According to M08-HX, GaAl<sub>5</sub>As<sub>6</sub> (C222) has a calculated electronic band gap of 3.96 eV. According to HSE06+D3(BJ), CuInSb (I4mm) has a calculated electronic band gap of 0.00 eV.